DFT results

- BaCa2MnCl8 in P2/m: r²SCAN+U+rVV10 shifted to the HSE06 gap refractive index at 589 nm at 41° to the c axis 1.72, principal refractive index at 589 nm (42° from a) 1.72, refractive index n along [010] at λ = 589 nm 1.74